First-principles data

formula; space group; case; theory; remark; result
Ag₂ZnSnTe₃S; Cm; p-type conduction; r2SCAN with spin–orbit coupling; The undoped crystal's own electrons and holes change the coefficient by 10 μV/K or more up to 10¹⁹ per cm³ at 300 K, up to 10²⁰ at 600 K and up to 10²⁰ at 900 K, and the second set's often at heavier doping and lower temperature too. Those values, of which some even have their sign reversed, hang on the gap, and on giving electrons and holes the same relaxation time. r2SCAN usually makes a gap too narrow. HSE06 gives these bands a gap of 0.39 eV; "S (300 K, doping 1e+18 cm⁻³) 24 uV/K; S (300 K, doping 1e+19 cm⁻³) 190 uV/K; S (300 K, doping 1e+20 cm⁻³) 125 uV/K; S (300 K, doping 1e+21 cm⁻³) 51 uV/K"
Bi2OS2; P4/nmm; holes; HSE06 with spin–orbit coupling; -; "S (300 K, doping 1e+18 cm⁻³) 495 uV/K; S (300 K, doping 1e+19 cm⁻³) 297 uV/K; S (300 K, doping 1e+20 cm⁻³) 101 uV/K; S (300 K, doping 1e+21 cm⁻³) 12 uV/K"
LiP₅; Pna2₁; conduction electrons; r2SCAN with spin–orbit coupling; -; "S (300 K, doping 1e+18 cm⁻³) -509 uV/K; S (300 K, doping 1e+19 cm⁻³) -312 uV/K; S (300 K, doping 1e+20 cm⁻³) -131 uV/K; S (300 K, doping 1e+21 cm⁻³) -58 uV/K"
InS; Pnnm; conduction electrons; HSE06 with spin–orbit coupling; -; "S (300 K, doping 1e+18 cm⁻³) -434 uV/K; S (300 K, doping 1e+19 cm⁻³) -242 uV/K; S (300 K, doping 1e+20 cm⁻³) -88 uV/K"
AgCd₂GaTe₄; I-42m; conduction electrons; HSE06 with spin–orbit coupling; -; "S (300 K, doping 1e+18 cm⁻³) -204 uV/K; S (300 K, doping 1e+19 cm⁻³) -67 uV/K"
LuBi₂O₄Cl; P4/mmm; p-type conduction; r2SCAN with spin–orbit coupling; -; "S (300 K, doping 1e+18 cm⁻³) 556 uV/K; S (300 K, doping 1e+19 cm⁻³) 358 uV/K; S (300 K, doping 1e+20 cm⁻³) 166 uV/K; S (300 K, doping 1e+21 cm⁻³) 78 uV/K"
SrB12H12; P31c; electrons; r2SCAN with spin–orbit coupling; -; "S (300 K, doping 1e+18 cm⁻³) -537 uV/K; S (300 K, doping 1e+19 cm⁻³) -346 uV/K; S (300 K, doping 1e+20 cm⁻³) -199 uV/K; S (300 K, doping 1e+21 cm⁻³) -118 uV/K"
Ag₂BeSiS₄; I-4; p-type conduction; HSE06 with spin–orbit coupling; -; "S (300 K, doping 1e+18 cm⁻³) 636 uV/K; S (300 K, doping 1e+19 cm⁻³) 439 uV/K; S (300 K, doping 1e+20 cm⁻³) 252 uV/K; S (300 K, doping 1e+21 cm⁻³) 121 uV/K"
tetragonal TlSe; I4/mcm; conduction electrons; HSE06 with spin–orbit coupling; -; "S (300 K, doping 1e+18 cm⁻³) -421 uV/K; S (300 K, doping 1e+19 cm⁻³) -230 uV/K; S (300 K, doping 1e+20 cm⁻³) -81 uV/K; S (300 K, doping 1e+21 cm⁻³) -39 uV/K"
churchite-type YPO₄·2H₂O; -; p-type conduction; HSE06 with spin–orbit coupling; The holes are so heavy that they may hop rather than move in bands, which the calculation assumes; "S (300 K, doping 1e+18 cm⁻³) 783 uV/K; S (300 K, doping 1e+19 cm⁻³) 585 uV/K; S (300 K, doping 1e+20 cm⁻³) 388 uV/K; S (300 K, doping 1e+21 cm⁻³) 197 uV/K"
ordered Mg₀.₂₅Zn₀.₇₅Te; I-42m; p-type conduction; r2SCAN with spin–orbit coupling; -; "S (300 K, doping 1e+18 cm⁻³) 477 uV/K; S (300 K, doping 1e+19 cm⁻³) 283 uV/K; S (300 K, doping 1e+20 cm⁻³) 114 uV/K; S (300 K, doping 1e+21 cm⁻³) 33 uV/K"
Ba(PF₆)₂; P-4m2; p-type conduction; HSE06 with spin–orbit coupling; The holes are so heavy that they may hop rather than move in bands, which the calculation assumes; "S (300 K, doping 1e+18 cm⁻³) 816 uV/K; S (300 K, doping 1e+19 cm⁻³) 618 uV/K; S (300 K, doping 1e+20 cm⁻³) 419 uV/K; S (300 K, doping 1e+21 cm⁻³) 219 uV/K"
Lu2Sn2O7; Fd-3m; holes; r2SCAN with spin–orbit coupling; -; "S (300 K, doping 1e+18 cm⁻³) 720 uV/K; S (300 K, doping 1e+19 cm⁻³) 522 uV/K; S (300 K, doping 1e+20 cm⁻³) 329 uV/K; S (300 K, doping 1e+21 cm⁻³) 158 uV/K"
gamma-CaSO₄; P6₄22; conduction electrons; HSE06 with spin–orbit coupling; -; "S (300 K, doping 1e+18 cm⁻³) -434 uV/K; S (300 K, doping 1e+19 cm⁻³) -241 uV/K; S (300 K, doping 1e+20 cm⁻³) -85 uV/K"
CaSO4·2H2O; C2/c; electrons; r2SCAN with spin–orbit coupling; -; "S (300 K, doping 1e+18 cm⁻³) -415 uV/K; S (300 K, doping 1e+19 cm⁻³) -224 uV/K; S (300 K, doping 1e+20 cm⁻³) -74 uV/K"
Ba₂YInSe₅; Cmc2₁; conduction electrons; HSE06 with spin–orbit coupling; -; "S (300 K, doping 1e+18 cm⁻³) -326 uV/K; S (300 K, doping 1e+19 cm⁻³) -148 uV/K; S (300 K, doping 1e+20 cm⁻³) -50 uV/K"